Simulation summary

When RuScLaSi₂ in I4̄m2 is calculated with r²SCAN, the N(EF) is 0.53 per eV per atom. We ran r²SCAN on Al₂AgSc₆ in P4₂/mnm and found that its average atomic basin volume of scandium from Bader analysis is 15.6 Å^3, its average atomic basin volume of silver from Bader analysis is 28.6 Å^3 and its average atomic basin volume of aluminum from Bader analysis is 35.3 Å^3.